Calculated properties

ScPtIn (P-62m) by PET-MAD-S 1.6 (machine-learned potential) → cell volume 173.8 Å³, number of atoms in the cell 9
Hf5Ir6Sc (Immm) by r2SCAN → cell volume (Z = 2) 413.3 Å³
Pd3Sn4 (P-1) by r2SCAN+rVV10 → cell volume 142.1 Å³, number of atoms in the cell 7, volume per atom 20.29 Å³
CrO20Sn9 (C2/m) by PBE+U → cell volume (60 atoms) 741.0 Å³, volume per atom 12.35 Å³
RbHoSnI6 (P312) by r2SCAN+rVV10 → cell volume (Z = 1) 415.9 Å³
BaBi4CaLi2 (Imma) by PBEsol → cell volume 918.7 Å³, number of formula units Z 4
Cd2HgTe3 (Cc) by r2SCAN+rVV10 → cell volume (Z = 4) 832.6 Å³
BaLi2SSe2SiTe (Cm) by PBEsol → cell volume 404.7 Å³, number of formula units Z 2
CaIn2LaRh4 (P-6m2) by PET-OMAD-S (machine-learned potential) → cell volume 157.5 Å³, number of atoms in the cell 8, volume per atom 19.69 Å³
AlO3Y (P3m1) by MACE-MPA-0 (machine-learned potential) (remark: doubtful: it relaxed to a cell whose proportions differ from the given one's by over 8%) → cell volume 65.42 Å³, number of atoms in the cell 5
OS5W2 (C2/m) by PBEsol → cell volume (16 atoms) 412.3 Å³, volume per atom 25.77 Å³
C2Cs2Pt (P-3m1) by PET-OMAD-S (machine-learned potential) → cell volume (Z = 1) 140.0 Å³, volume per atom 28.01 Å³
YPd4Ag (F-43m) by LDA → cell volume 396.4 Å³, number of atoms in the cell 24
Au2Pt3 (P-3m1) by WC → cell volume 80.22 Å³, number of atoms in the cell 5
BaCrO2 (P4/mmm) by r2SCAN+U+rVV10 → cell volume 61.48 Å³, number of formula units Z 1
C5Si3TaTi (Cm) by r2SCAN → cell volume (Z = 2) 232.7 Å³
Al2FeTe6Zn (P2) by r2SCAN+rVV10 → cell volume 2300 Å³, number of formula units Z 8, volume per atom 28.75 Å³
GaMgPt4Y2 (P-3m1) by r2SCAN → cell volume 152.0 Å³, number of atoms in the cell 8, volume per atom 19.00 Å³
Li2O4PbRb2 (C2/m) by r2SCAN → cell volume 259.9 Å³, number of formula units Z 2, volume per atom 14.44 Å³
NaLi4I5 (Cmc21) by r2SCAN+rVV10 → cell volume 1357 Å³, number of formula units Z 4
BiK2NbO6 (Fm-3m) by PBEsol → cell volume (Z = 4) 541.8 Å³
MoPtSe4 (Cmmm) by PBE → cell volume (Z = 2) 268.3 Å³
C8HfSi7 (Pm) by GFN1-xTB (tight binding) → cell volume (16 atoms) 189.6 Å³
InSbTe3 (R3m) by PBE+D3(BJ) → cell volume (hexagonal axes) 461.9 Å³, number of atoms in the cell 15, volume per atom 30.79 Å³